[r2SCAN] Ti2NbGa (P4/mmm): net magnetic moment = 0.00 μB/atom
[MVS] CoPt2Ni (I4/mmm): net magnetic moment = 0.98 μB/atom
[r2SCAN+rVV10] K2CeU2Se6 (C2/m): net magnetic moment = 0.55 μB/atom
[r2SCAN] HfMo3Fe8 (P3m1): net magnetic moment = 1.72 μB/atom